DFT results

Compound  Space group  Case  Method  Remark  Result
vanadium molybdenum sulfide VMoS₄  Pm, No. 6  -  rVV10  -  lowest optical phonon at the zone centre (negative if imaginary) 159.5 cm⁻¹
La3CoSb  Pm-3m  -  r2SCAN  -  lowest optical phonon at the zone centre (negative if imaginary) 56.33 cm⁻¹
InFeB₂O₆  R-3, No. 148  uniaxial strain ∥ [11-20]: +2%  PBEsol  not the ground state  lowest optical phonon at the zone centre (negative if imaginary) 168.0 cm⁻¹
LiAg2Si  Fm-3m  -  HSE06  -  lowest optical phonon at the zone centre (negative if imaginary) 98.10 cm⁻¹
Sr-Pd compound Sr₂Pd  Fm-3m, No. 225  -  rev-vdW-DF2  -  lowest optical phonon at the zone centre (negative if imaginary) 102.0 cm⁻¹
hafnium titanium molybdenum nitride HfTi₂MoN₄  P3m1, No. 156  -  MACE-MPA-0 (machine-learned potential)  -  lowest optical phonon at the zone centre (negative if imaginary) 95.15 cm⁻¹
Ge7Si  Cm  -  r2SCAN  -  lowest optical phonon at the zone centre (negative if imaginary) 66.55 cm⁻¹
Ga₂AlBP₄  R3m, No. 160  -  GFN1-xTB (tight binding)  -  lowest optical phonon at the zone centre (negative if imaginary) 59.57 cm⁻¹
Hg₃S₂Se  R3m, No. 160  -  Stillinger-Weber (force field)  -  lowest optical phonon at the zone centre (negative if imaginary) 42.12 cm⁻¹
La6InAgZn4  I4/mmm  -2.4% uniaxial strain along [001]  PBEsol  -  lowest optical phonon at the zone centre (negative if imaginary) 24.18 cm⁻¹
barium strontium oxide BaSrO₄  Cmmm, No. 65  -  r2SCAN+D4  -  lowest optical phonon at the zone centre (negative if imaginary) -81.81 cm⁻¹; mean electronic relative permittivity 3.245; long-wavelength refractive index (mean over directions) 1.802
Ca2Pd4SiGeP2  Amm2  -  SevenNet-0 (machine-learned potential)  -  lowest optical phonon at the zone centre (negative if imaginary) 53.28 cm⁻¹